Calculated properties

Within r2SCAN, Rh2NiHf (P4/mmm, no. 123) is found to have a site moments (Hf) of -0.07 μB, a site moments (Ni) of 0.63 μB and a site moments (Rh) of 0.28 μB.
Within r2SCAN, the largely disordered AlNi/amorphous ZrO2 interface, with 4.5 interfacial O atoms per nm² (remark: a learned potential made the glass) is found to have a work function of the parted electrode of 5.108 eV.
Within r2SCAN with HSE06 band edges, Zr2Si on ZnO(10-10) (remark: this method failed its lab check) is found to have an electron barrier of -0.40 eV and a hole barrier of 2.90 eV.
molybdenum mononitride (P6_3/mmc, no. 194) (under biaxial strain of -2.4% in the (11-20) plane) was studied in SevenNet-0 (machine-learned potential), where its lowest optical phonon at the zone centre (negative if imaginary) equals 86.88 cm⁻¹.